Simulation summary

[PBEsol] rhombohedral SrBa2TeO6 (space group R-3, no. 148): cell volume V (hexagonal axes) = 471.5 Å³, number of atoms in the cell = 30, volume per atom = 15.72 Å³
[PET-MAD-S 1.6 (machine-learned potential)] gamma-Si3N4 (space group Fd-3m, no. 227): cell volume V (Z = 8) = 461.4 Å³, volume per atom = 8.239 Å³
[r2SCAN] Ca3Pd4Bi2As2 (space group P-3m1): cell volume V (Z = 1) = 241.1 Å³, volume per atom = 21.92 Å³
[PBEsol] orthorhombic InHf5 (space group Cmmm, no. 65): cell volume V (Z = 2) = 254.2 Å³
[MS1] monoclinic Al2CaO4 (space group P21/m, no. 11): cell volume V (Z = 2) = 146.8 Å³
[PBEsol] AlB2-type CaSi2 (space group P6/mmm): cell volume V (Z = 1) = 59.28 Å³
[HSE06] orthorhombic SrB4O7 (space group Pmn21, no. 31): cell volume V = 200.9 Å³, number of atoms in the cell = 24, volume per atom = 8.370 Å³
[PET-MAD-S 1.6+D3(BJ) (machine-learned potential)] beta-MgCl2 (space group P-3m1, no. 164): cell volume V (Z = 1) = 65.88 Å³
[LDA] orthorhombic ZnPd5 (space group Cmmm, no. 65): cell volume V (Z = 2) = 167.2 Å³
[PET-MAD-S 1.6 (machine-learned potential)] tetragonal CdMgO2 (space group I-42d, no. 122): cell volume V = 221.3 Å³, number of formula units Z = 4
[HISS+SOC] hexagonal AlAu2Ca (space group P63/mmc, no. 194): cell volume V (Z = 2) = 169.2 Å³
[r²SCAN+D4] monoclinic C3NCl (space group P21/m, no. 11): cell volume V (10 atoms) = 175.1 Å³, volume per atom = 17.51 Å³
[HSE06] tetragonal In2ZnLaCd (space group I4mm, no. 107): cell volume V = 245.0 Å³, number of formula units Z = 2
[vdW-DF-cx] orthorhombic EuLiPSe4 (space group Ama2, no. 40): cell volume V (Z = 4) = 684.6 Å³, volume per atom = 24.45 Å³
[PET-OMAD-S (machine-learned potential)] orthorhombic Pd2Nb (space group Immm, no. 71): cell volume V = 91.59 Å³, number of atoms in the cell = 6
[PBE] YSc2N3 (space group P-3m1): cell volume V = 150.6 Å³, number of atoms in the cell = 12
[r²SCAN+D3(BJ)] CuAu-ordered GaAs0.5P0.5: cell volume V (4 atoms) = 85.61 Å³
[PBEsol] β-brass (CuZn) (space group Pm-3m): cell volume V = 24.75 Å³, number of formula units Z = 1, volume per atom = 12.38 Å³
[r2SCAN] LaSb3O9 (space group Cmcm): cell volume V (52 atoms) = 689.0 Å³
[PET-OMAD-S+D3(BJ) (machine-learned potential)] monoclinic Al2ScGaB2N6 (space group Cm, no. 8): cell volume V = 223.8 Å³, number of atoms in the cell = 24
[HSEsol] Y3TiO6 (space group R3): cell volume V (hexagonal axes, Z = 3) = 390.7 Å³, volume per atom = 13.02 Å³
[vdW-DF-C09] rhombohedral In2NSb (space group R3m, no. 160): cell volume V (hexagonal axes) = 291.3 Å³, number of formula units Z = 3
[RPBE] ilmenite BiNaO3 (space group R-3, no. 148): cell volume V (hexagonal axes) = 475.5 Å³, number of formula units Z = 6, volume per atom = 15.85 Å³
[r2SCAN] Na2CdSe2 (space group P3m1): cell volume V = 125.8 Å³, number of formula units Z = 1
[PET-OMat-S (machine-learned potential)] tetragonal Co2CaAs2 (space group I4/mmm, no. 139): cell volume V (10 atoms) = 165.0 Å³
[PBEsol] trigonal Co7Rh3 (space group P3m1, no. 156): cell volume V (10 atoms) = 115.2 Å³
[PET-OMAD-S (machine-learned potential)] GaAl5As6 (space group Pmm2): cell volume V = 274.5 Å³, number of formula units Z = 1, volume per atom = 22.88 Å³
[r²SCAN+U] hexagonal Cr2NiO7 (space group P63/m, no. 176): cell volume V (Z = 2) = 311.2 Å³
[r2SCAN] orthorhombic Os2Si3 (space group Pbcn, no. 60): cell volume V = 560.4 Å³, number of formula units Z = 8, volume per atom = 14.01 Å³
[LDA] monoclinic MgSnGe2N4 (space group Cm, no. 8): cell volume V = 211.6 Å³, number of formula units Z = 2
[r2SCAN] rhombohedral Zn5Pt8Mg12 (space group R3m, no. 160): cell volume V (hexagonal axes, 75 atoms) = 1273 Å³, volume per atom = 16.97 Å³
[PET-OMat-S (machine-learned potential)] trigonal GaCsPH (space group P3m1, no. 156): cell volume V = 95.47 Å³, number of formula units Z = 1